Computed values

WC predicts that Au5In [#10] has a conventional cell volume (Z = 1) of 106.1 Å³.